First-principles data

compound; space group; theory; result
tetragonal Pd4Ni4Pt; I4/mmm; DFT (r2SCAN); unit cell volume (18 atoms) 238.2 Å³
monoclinic GeSSe; Cc; PET-OMAD-S (machine-learned potential); "unit cell volume 301.4 Å³; number of formula units Z 4"
monoclinic Hg4CdO5; C2; r2SCAN+rVV10; "unit cell volume 297.2 Å³; number of formula units Z 2"
orthorhombic BaZnSi2O6; Pmmm; DFT (r2SCAN); "unit cell volume (Z = 1) 98.00 Å³; volume per atom 9.800 Å³"
TlNbCl6; C2/c; DFT-PBE; "unit cell volume (Z = 4) 1069 Å³; volume per atom 33.41 Å³"
tetragonal Ag2ZrF6; P42/mnm; DFT (r2SCAN); "unit cell volume 301.5 Å³; number of atoms in the cell 18; volume per atom 16.75 Å³"
cubic SnS2; Fd-3m; DFT-PBEsol; "unit cell volume (Z = 16) 1111 Å³; volume per atom 23.15 Å³"
cubic NaBaF3; Pm-3m; PET-MAD-S 1.6 (machine-learned potential); "unit cell volume (Z = 1) 74.19 Å³; volume per atom 14.84 Å³"
tetragonal SrZrO3; P4mm; DFT (r2SCAN); unit cell volume (Z = 1) 71.72 Å³
O3-NaCoO2; R-3m; PET-OMat-S (machine-learned potential); "unit cell volume (hexagonal axes) 115.4 Å³; number of atoms in the cell 12; volume per atom 9.615 Å³"
trigonal ordered In0.5Al0.5Sb; P3m1; PET-OMat-S (machine-learned potential); "unit cell volume 133.1 Å³; number of atoms in the cell 4; volume per atom 33.28 Å³"
CuAg2VTe4; P-42m; DFT (r2SCAN); unit cell volume (Z = 1) 241.5 Å³
InGaAl2Sb4; P-4m2; DFT-PBEsol; "unit cell volume 243.0 Å³; number of formula units Z 1"
Ag3AuIn8; P422; PET-MAD-S 1.6 (machine-learned potential); unit cell volume (Z = 1) 270.2 Å³
hexagonal BaPdAs; P63/mmc; DFT (r2SCAN); "unit cell volume 157.2 Å³; number of atoms in the cell 6; volume per atom 26.20 Å³"
tetragonal AgFeRh4Ga2; P4/mmm; PET-OMat-S (machine-learned potential); unit cell volume (Z = 1) 114.7 Å³